Y2MgCu2 (Cmmm) by DFT-r2SCAN → volume of the unit cell 219.1 Å³, number of formula units Z 2
KCu3SSe (P3m1, no. 156) by DFT-r2SCAN → cell volume 146.0 Å³, number of atoms in the cell 6
BaTiO3 (Cmcm) by DFT-r2SCAN → unit cell volume 359.4 Å³, number of atoms in the cell 20
Y2Cu3As4 (P4/nmm, no. 129) by r²SCAN+rVV10 → cell volume (Z = 8) 1274 Å³, volume per atom 17.69 Å³
half-Heusler ScPtBi by DFT-r2SCAN → volume of the conventional unit cell (12 atoms) 273.1 Å³
InAl5As3Sb3 (P3m1, no. 156) by vdW-DF-cx → cell volume (Z = 1) 325.9 Å³
C16H8Br2O4 (C2/c, no. 15) by r²SCAN+rVV10 → cell volume V 1363 Å³, number of atoms in the cell 120
MgZnNiPtS4 (Pmm2) by r²SCAN+rVV10 → volume of the conventional unit cell (Z = 1) 151.4 Å³
Ba4MgZnBi4 (I222, no. 23) by PET-OMat-S (machine-learned potential) → unit cell volume 794.8 Å³, number of atoms in the cell 20, volume per atom 39.74 Å³
Ti4PbSiN2 (P2/m, no. 10) by DFT-PBEsol → volume of the conventional unit cell 108.5 Å³, number of atoms in the cell 8
Ba3Sc2Cr2As2O5 (I4/mmm, no. 139) by DFT-r2SCAN → conventional cell volume 503.8 Å³, number of formula units Z 2, volume per atom 17.99 Å³
ZnTh(BO3)2 (P-421m) by DFT (LDA) → cell volume 239.0 Å³, number of formula units Z 2
MgCu2SnSe4 (C2/m, no. 12) by DFT-PBEsol → volume of the unit cell 312.0 Å³, number of atoms in the cell 16
Ru4ZnSi3 (P4/nbm) by DFT-r2SCAN → unit cell volume 200.8 Å³, number of formula units Z 2
Cu2GeTeS2 (Imm2, no. 44) by r²SCAN+rVV10 → volume of the conventional unit cell 246.8 Å³, number of atoms in the cell 12
Mg2SnZrS2O4 (I4/m) by MACE-MPA-0 (machine-learned potential) → unit-cell volume (Z = 2) 316.1 Å³, volume per atom 15.81 Å³
Be6CdHgS8 (F-43m, no. 216) by DFT-HSE06 → volume of the unit cell 1079 Å³, number of atoms in the cell 64, volume per atom 16.87 Å³
C14 Laves phase ThMn2 (P6_3/mmc, no. 194) by DFT-r2SCAN → volume of the unit cell 245.4 Å³, number of formula units Z 4
NaMnO2 (P-1, no. 2) by DFT-PBEsol → cell volume V (Z = 1) 42.75 Å³
W2Pt2S6TeSe (Cm) by DFT-PBEsol → unit cell volume 468.1 Å³, number of formula units Z 2, volume per atom 19.51 Å³
Cs2O (R-3m) by DFT-PBE → volume of the conventional unit cell (hexagonal axes, 9 atoms) 351.0 Å³
ZrTaNb4N6 (C2/m, no. 12) by DFT-r2SCAN → volume of the conventional unit cell (Z = 2) 263.5 Å³
V4MoMn (P4/mmm) by DFT-r2SCAN → unit cell volume 80.46 Å³, number of atoms in the cell 6
YNi2Si2 (P4/nmm) by MACE-MPA-0 (machine-learned potential) → unit cell volume (10 atoms) 150.1 Å³
B8Se12S3I6 (P6_3/m, no. 176) by r²SCAN+rVV10 → volume of the conventional unit cell 1673 Å³, number of atoms in the cell 58
WRe2 (P-3m1, no. 164) by DFT-PBEsol → unit-cell volume (Z = 2) 90.26 Å³
EuZr4S5 (P63/mmc) by DFT-r2SCAN → unit cell volume (Z = 2) 378.0 Å³
YScPtCu (Amm2, no. 38) by DFT-r2SCAN → conventional cell volume (8 atoms) 160.3 Å³
Ruddlesden-Popper Ba2ZrO4 (I4/mmm) by PET-OMAD-S (machine-learned potential) → cell volume (14 atoms) 233.0 Å³
ZrTaMo4 (Cmmm, no. 65) by DFT-r2SCAN → volume of the unit cell 203.1 Å³, number of atoms in the cell 12
ZnPb4Se4S4 (R3m, no. 160) by PET-OMAD-S (machine-learned potential) → unit cell volume (hexagonal axes, 39 atoms) 1032 Å³
PtSbAs (P2_1/c, no. 14) by DFT-PBEsol → cell volume V (12 atoms) 250.8 Å³